Formula	Space group	Case	Theory	Remark	Result	expt.
MnCr3Te8	R-3m	-	r2SCAN+rVV10	-	Fermi-level DOS including spin-orbit effects 0.38 per eV per atom	-
PbMnIn2Br6	No. 14	-	r2SCAN+U+rVV10	-	shortest Mn–Br bond length 2.69 Å; shortest Pb–Br bond length 3.00 Å; shortest In–Br bond length 3.18 Å	-
Sr3Al3Ge2SbO14	No. 150	-	r2SCAN	-	frequency of the most intense IR-active phonon 708 cm-1; maximum IR mode intensity 2243 km/mol; total infrared absorption intensity 13922 km/mol; highest polar LO phonon frequency 886 cm-1	-
Cu2ZnGeTeS3	No. 8	-	HSE06	-	theoretical min. direct gap 1.22 eV; bandgap calculated with spin–orbit coupling (SOC) 1.19 eV; mass density 4.87 g/cm3; energy relative to the most stable decomposition products 45 meV/atom	-
ordered VTe0.5Se1.5	No. 6	-	PBEsol+DMFT at 600 K with a fixed double counting	-	share of the density of states projected onto magnetic ions at the poorer gap edge in dynamical mean-field theory (0 if there is no gap or a wide band sets it) 0.00 %	-
C9H14N4O4	No. 4	-	r2SCAN+rVV10	-	per-atom electron population of the occupied C(2p) states 2.6; barycentre of the filled part of the C 2p band referenced to the valence band edge Ev -5.17 eV; per-atom electron population of the occupied H(1s) states 0.6; barycentre of the filled part of the H 1s band referenced to the valence band edge Ev -5.34 eV; per-atom electron population of the occupied O(2p) states 4.7; barycentre of the filled part of the O 2p band referenced to the valence band edge Ev -3.12 eV	-
Si2(CN2)N2	No. 41	Ti substituting for C (Ti(C))	r2SCAN with HSE06 band edges	-	(+2/+1) defect level above the top of the valence band 0.01 eV; (+2/+1) defect level below the bottom of the conduction band 5.76 eV; (+1/0) defect level above the top of the valence band 1.64 eV; (+1/0) defect level below the bottom of the conduction band 4.14 eV; (0/−1) defect level above the top of the valence band 4.25 eV; (0/−1) defect level below the bottom of the conduction band 1.52 eV	-
FeZnGe4	I4/mcm	-	r2SCAN	-	plasma frequency ωp 2.65 eV; Fermi-surface rms average of vF 4.64 ×10⁵ m/s; λ × ρ0 39.1 ×10⁻¹⁶ Ω m²; min. plasma freq. 1.64 eV; max. plasma freq. 3.95 eV; ρλ product along the best axis 20.2 ×10⁻¹⁶ Ω m²	-
cubic GaP	-	N substituting for P (N(P))	r2SCAN	at or just beyond a band edge in HSE06	(0/−1) defect level above the top of the valence band 1.89 eV	GaP (F-43m): defect level below the conduction band = 0.01 eV (for N, isoelectronic trap (acceptor-like), N on P site)
ZnZrO3	No. 62	-	PBEsol	-	formation enthalpy -2.58 eV per atom	-
Rb2SnO2	No. 19	-	r2SCAN	-	Pugh's ratio B/G 1.36; longitudinal acoustic velocity 2.98 km s⁻¹; shear-wave speed cs 1.82 km s⁻¹; vm 2.01 km s⁻¹; Debye temperature (ΘD) 206 K; minimum phonon thermal conductivity 0.44 W m⁻¹ K⁻¹	-
Fm-3m SrS(100) on F-43m SiC(110)	-	-	r2SCAN+rVV10 with HSE06 band edges	-	valence band lineup (SrS measured from SiC) -0.578 eV; conduction band lineup (SrS measured from SiC) 0.615 eV	-
MnIr2Al4	No. 166	-	r2SCAN	-	Mn-site μ_spin magnitude (incl. SOC) 3.55 Bohr magnetons; total spin magnetic moment with spin-orbit coupling 3.46 μB per formula unit	-
EuRu2Ge2 (103) surface	No. 139	terminated by Ru over Ge	r2SCAN	-	isotropic part of the surface stress tensor (positive for tension) 0.9 N/m	-
Sn3Ge3S2Te4	No. 8	-	r2SCAN	-	formation enthalpy -0.18 eV per atom	-
KInTe2	No. 140	-	HSE06	-	a-axis lattice thermal conductivity at 300 K (BTE, HSE06) 0.56 W m⁻¹ K⁻¹; b-axis lattice thermal conductivity at 300 K (HSE06, phonon BTE) 0.56 W m⁻¹ K⁻¹; c-axis lattice thermal conductivity at 300 K from the Boltzmann transport equation with HSE06 2.31 W m⁻¹ K⁻¹; phonon mean free path at which the normalized cumulative κL reaches 0.5 (BTE with HSE06, T = 300 K) 12.2 nm; average isotopically pure lattice thermal conductivity at 300 K (BTE, HSE06) 1.15 W m⁻¹ K⁻¹; proportion of heat-carrying phonon scattering due to 4-phonon interactions at 300 K (Peierls-Boltzmann equation, HSE06 hybrid functional) 18.6 %	-